Computed values

r²SCAN+rVV10 with HSE06 band edges predicts that cubic CdSe(110) covered by zinc-blende AlSb(110) has a VBM of AlSb relative to CdSe of 1.17 eV. r²SCAN+rVV10 with dielectric-dependent hybrid r²SCAN band edges gives P-4m2 AlInP2(001) [zincblende (100)] on F-43m ZnSe(100), fit 2 (remark: not checked against measurements) a VBM of AlInP2 relative to ZnSe of 0.07 eV and a CBM of AlInP2 relative to ZnSe of -0.31 eV. r²SCAN+rVV10 with HSE06 band edges gives F-43m ZnS(100) on R-3m B6O(01-12) a VBM of ZnS relative to B6O of -0.93 eV and a CBM of ZnS relative to B6O of -0.33 eV. r²SCAN+rVV10 with HSE06 band edges predicts that cubic MgRh2O4(111) covered by rhombohedral Ba3As2O8(0001) has a VBM of Ba3As2O8 relative to MgRh2O4 of -2.29 eV and a CBM of Ba3As2O8 relative to MgRh2O4 of 0.86 eV. r²SCAN+rVV10 with HSE06 band edges predicts that monoclinic AlWO4(20-1) covered by cubic CsAu(110) has a VBM of CsAu relative to AlWO4 of 1.27 eV and a CBM of CsAu relative to AlWO4 of 0.01 eV. r²SCAN+rVV10 with dielectric-dependent hybrid r²SCAN band edges gives tetragonal AlInAs2(001) [zincblende (100)] covered by cubic CdS(100), coincidence cell 4 (remark: not checked against measurements) a VBM of CdS relative to AlInAs2 of -1.23 eV and a CBM of CdS relative to AlInAs2 of -0.22 eV. r²SCAN+rVV10 with HSE06 band edges predicts that trigonal SrMg2As2(0001) covered by trigonal Se(10-10) has a VBM of Se relative to SrMg2As2 of -0.84 eV and a CBM of Se relative to SrMg2As2 of -1.12 eV. r²SCAN+rVV10 with HSE06 band edges gives P-3m1 MgI2(0001) on Pnma YCrO3(110) a VBM of MgI2 relative to YCrO3 of -1.43 eV and a CBM of MgI2 relative to YCrO3 of -1.72 eV.